- FeSi-type PtAl, p-type transport: HSE06 with spin–orbit coupling maximum PF/τ at room temperature 11 ×10¹⁰ W/(m K² s), maximum PF/τ at 600 K 32 ×10¹⁰ W/(m K² s), maximum PF/τ at 900 K 49 ×10¹⁰ W/(m K² s)
- mixed-valence perovskite CsAuCl3, n-type carriers: HSE06 with spin–orbit coupling maximum PF/τ at room temperature 21 ×10¹⁰ W/(m K² s), maximum PF/τ at 600 K 37 ×10¹⁰ W/(m K² s), maximum PF/τ at 900 K 50 ×10¹⁰ W/(m K² s)
- Rb2HgSnTe4 (I-42m), holes: r²SCAN with spin–orbit coupling (remark: The undoped crystal's own electrons and holes change the coefficient by 10 μV/K or more up to 10¹⁸ per cm³ at 600 K and up to 10¹⁹ at 900 K, and the second set's often at heavier doping and lower temperature too. Those values, of which some even have their sign reversed, hang on the gap, and on giving electrons and holes the same relaxation time. r2SCAN usually makes a gap too narrow. HSE06 gives these bands a gap of 1.00 eV) maximum PF/τ at room temperature 7.4 ×10¹⁰ W/(m K² s), maximum PF/τ at 600 K 19 ×10¹⁰ W/(m K² s), maximum PF/τ at 900 K 27 ×10¹⁰ W/(m K² s)
- Ag1 B1 F4 (Pnma, No. 62), n-type carriers: r²SCAN with spin–orbit coupling maximum PF/τ at 900 K 17 ×10¹⁰ W/(m K² s)
- Li3TbBi2 (P-3m1), holes: r²SCAN with spin–orbit coupling (remark: The undoped crystal's own electrons and holes change the coefficient by 10 μV/K or more up to 10²⁰ per cm³ at 300 K, up to 10²⁰ at 600 K and up to 10²⁰ at 900 K, and the second set's often at heavier doping and lower temperature too. Those values, of which some even have their sign reversed, hang on the overlap, and on giving electrons and holes the same relaxation time. r2SCAN can close a real gap. In the DFT code and without spin-orbit coupling, HSE06 gives these bands a gap of 0.02 eV) maximum PF/τ at room temperature 2.0 ×10¹⁰ W/(m K² s), maximum PF/τ at 600 K 7.3 ×10¹⁰ W/(m K² s), maximum PF/τ at 900 K 15 ×10¹⁰ W/(m K² s)
- Cl2 Hg3 O2 (P21/c, No. 14), n-type carriers: HSE06 with spin–orbit coupling maximum PF/τ at room temperature 2.1 ×10¹⁰ W/(m K² s), maximum PF/τ at 600 K 5.8 ×10¹⁰ W/(m K² s), maximum PF/τ at 900 K 10 ×10¹⁰ W/(m K² s)
- AgGaO2 (Pna21), holes: r²SCAN with spin–orbit coupling (remark: The undoped crystal's own electrons and holes change the coefficient by 10 μV/K or more up to 10¹⁹ per cm³ at 600 K and up to 10²⁰ at 900 K, and the second set's often at heavier doping and lower temperature too. Those values, of which some even have their sign reversed, hang on the gap, and on giving electrons and holes the same relaxation time. r2SCAN usually makes a gap too narrow. HSE06 gives these bands a gap of 1.78 eV; The holes are so heavy that they may hop rather than move in bands, which the calculation assumes) maximum PF/τ at room temperature 13 ×10¹⁰ W/(m K² s), maximum PF/τ at 600 K 16 ×10¹⁰ W/(m K² s), maximum PF/τ at 900 K 15 ×10¹⁰ W/(m K² s)
- Se4 Sn1 Sr3 (P4/mmm, No. 123), n-type carriers: r²SCAN with spin–orbit coupling (remark: The undoped crystal's own electrons and holes change the coefficient by 10 μV/K or more up to 10¹⁸ per cm³ at 900 K, and the second set's often at heavier doping and lower temperature too. Those values hang on the gap, and on giving electrons and holes the same relaxation time. r2SCAN usually makes a gap too narrow. HSE06 gives these bands a gap of 0.96 eV) (PF/τ)_max (600 K, abs(S) ≥ 100 μV/K) 16 ×10¹⁰ W/(m K² s), (PF/τ)_max (900 K, abs(S) ≥ 100 μV/K) 28 ×10¹⁰ W/(m K² s)
- AgBiSnS3 (P21/m), holes: HSE06 with spin–orbit coupling (PF/τ)_max (300 K, abs(S) ≥ 100 μV/K) 8.2 ×10¹⁰ W/(m K² s)
- Ba3 Ca1 Ge2 O6 (P-3m1, No. 164), n-type carriers: HSE06 with spin–orbit coupling maximum PF/τ at room temperature 19 ×10¹⁰ W/(m K² s), maximum PF/τ at 600 K 48 ×10¹⁰ W/(m K² s), maximum PF/τ at 900 K 70 ×10¹⁰ W/(m K² s)
- Ba2 F1 O3 Sc1 (I4mm, No. 107), p-type transport: r²SCAN with spin–orbit coupling maximum PF/τ at room temperature 8.7 ×10¹⁰ W/(m K² s), maximum PF/τ at 600 K 24 ×10¹⁰ W/(m K² s), maximum PF/τ at 900 K 34 ×10¹⁰ W/(m K² s)
- K1 S4 Si1 Y1 (P21, No. 4), p-type transport: r²SCAN with spin–orbit coupling maximum PF/τ at room temperature 13 ×10¹⁰ W/(m K² s), maximum PF/τ at 600 K 20 ×10¹⁰ W/(m K² s), maximum PF/τ at 900 K 25 ×10¹⁰ W/(m K² s)